Computed values

| Crystal | Symmetry | System | Theory | Remark | Result |
|---|---|---|---|---|---|
| monoclinic Pb7S5Se2 | C2/m, no. 12 | - | HSE06 | - | calculated width of the largest electronic gap close to E_F 0.802 eV; calculated electronic gap between occupied and empty levels 0.802 eV |
| tetragonal Al15AuPt4La5 | I4mm, no. 107 | - | r2SCAN | - | bulk modulus B 96 GPa |
| Pb3ZrTi2O9 | Cm | - | r2SCAN | - | strongest infrared line wavenumber 208 cm⁻¹; band strength A of the most intense IR absorption 3430 km/mol; ΣI_IR 22590 km/mol; highest polar longitudinal optical phonon frequency 821 cm⁻¹ |
| tetragonal Ta5BaO8 | P4/m, no. 83 | - | r2SCAN | - | CIE L* 65; CIELAB a* (+ red, − green) -4; CIELAB b* 0.00; C*_ab 4 |
| P63/mmc Zr (10-11)/Pnnm FeSe2 (001) stack | - | - | r2SCAN+rVV10 | - | closest atomic contact across the interface 2.42 Å; interface dipole barrier -0.818 eV |
| hexagonal SnAgY3S7 | P63, no. 173 | - | r2SCAN | - | C11 89.2 GPa; C12 30.4 GPa; C13 50.5 GPa; C33 86.5 GPa; C44 29.1 GPa |
| cubic SnPdRuMg | F-43m, no. 216 | Mössbauer hyperfine parameters of 99Ru | r2SCAN | - | isomer shift (IS) at the Ru site relative to Ru metal -0.73 mm/s; Ru quadrupole interaction eQV_zz 0.00 mm/s |
| brannerite-type cadmium metavanadate | C2/m, no. 12 | p-type conduction | HSE06+SOC | - | 900 K Seebeck coefficient when doped to 1e+18 carriers per cubic centimeter 766 μV/K; 900 K Seebeck coefficient when doped to 1e+19 carriers per cubic centimeter 567 μV/K; 900 K Seebeck coefficient when doped to 1e+20 carriers per cubic centimeter 370 μV/K; 900 K Seebeck coefficient when doped to 1e+21 carriers per cubic centimeter 184 μV/K |
| orthorhombic GaZr3P | Cmcm, no. 63 | - | r2SCAN | - | unscreened Drude plasma energy 2.90 eV; minimum unscreened ħω_p over polarizations 2.02 eV; lowest bulk plasmon energy 17.26 eV; solar-weighted absorptance of an optically thick sample 47 %; daylight transmittance of a 10 nm film 30 %; hyperbolic window width 0.00 eV |
| orthorhombic Ga2SrSe2S2 | Fddd, no. 70 | - | r2SCAN+rVV10 | - | crystallographic density D_x 4.30 g/cm^3; formation energy with respect to competing phases -2 meV/atom; E_coh 4.09 eV per atom |
| CaFe2PN | Cmcm | at 600 K | r2SCAN | metallic, and in good metals electrons carry most of the heat; the lattice part leaves out scattering by electrons, so may be too high | lattice contribution to the thermal conductivity parallel to a 6.8 W m⁻¹ K⁻¹; lattice thermal conductivity along [010] 8.0 W m⁻¹ K⁻¹; κ_ph ∥ c 7.7 W m⁻¹ K⁻¹ |
| HgAs2 | C2/m | - | r2SCAN+rVV10 | - | DOS at E_F with SOC 0.11 per eV per atom |
| monoclinic Ag2SiTe3 | Cc, no. 9 | - | r2SCAN+rVV10 | - | specific heat at constant volume at 298 K 0.227 J g⁻¹ K⁻¹ |
| orthorhombic Zn3Sr2 | Cmcm, no. 63 | - | r2SCAN | - | number of 3d electrons per zinc atom in filled states 10; occupied Zn 3d band center relative to the Fermi level -7.34 eV |
| cubic MnMg3Rb4F12 | Im-3m, no. 229 | - | r2SCAN+U | - | E_above_hull 2 meV/atom; crystallographic density D_x 4.19 g/cm^3 |
| Mg2CdSc6In3 | C2/m | +2.4% biaxial strain in the (100) plane | PBEsol | - | wavenumber of the lowest-lying optical phonon at the Brillouin zone centre (negative if imaginary) 35.07 cm⁻¹ |
| monoclinic Pm2NdK3Te6 | C2/m, no. 12 | - | r2SCAN+rVV10 shifted to the HSE06 gap | 4f levels left out | calculated absorption edge offset above E_g 0.80 eV; absorption threshold for vertical transitions at α = 10 μm⁻¹ 2.79 eV; α at 589 nm (direct transitions only) 0.00 per μm; photovoltaic efficiency limit of a 0.5 μm film from direct optical transitions 6.2 % |
| triclinic Cm3Os2O10 | P-1, no. 2 | - | r2SCAN | - | Cm 6d electron count per atom (filled states) 1.1; centre of gravity of the filled curium 6d states with respect to the Fermi energy -4.29 eV; Cm 5f electron count per atom (filled states) 7.1; centre of gravity of the filled curium 5f states with respect to the Fermi energy -1.79 eV; number of 5d electrons per osmium atom in filled states 5.2; occupied Os 5d band center relative to the Fermi level -5.52 eV |
| perovskite TiYO3 | Pnma, no. 62 | - | r2SCAN+U | - | CBM effective mass 3.10 mₑ |
| monoclinic C4H2N5O6Rb | Pc, no. 7 | - | r2SCAN+rVV10 | - | electric field gradient V_zz at Rb 2.39 ×10²¹ V/m²; EFG asymmetry parameter η at the Rb site 0.43; absolute value of eQV_zz/h at the rubidium nucleus 7.71 MHz; highest zero-field quadrupole resonance frequency of the Rb nuclei 3.97 MHz |
| rhombohedral Zn2Mg2SrSi2 | R-3m, no. 166 | - | r2SCAN | - | interband ε_2 at 3 eV 27; interband ε_2 at 5 eV 6.2 |
| monoclinic SnSr2Te2S2 | P21/m, no. 11 | - | HSE06+SOC | - | n_i at 600 K 6.4e+15 cm⁻³; n_i at 900 K 2.2e+17 cm⁻³ |
| tetragonal PdRbAsS4 | I4/mcm, no. 140 | - | r2SCAN+rVV10 shifted to the HSE06 gap | - | ordinary-ray index of refraction at a wavelength of 589 nm 2.08; n (E ∥ c, λ = 589 nm) 2.62 |
| Cu2Ga2Te3Se | C2 | - | r2SCAN+rVV10 | - | mean atomic volume 25.5 A^3/atom |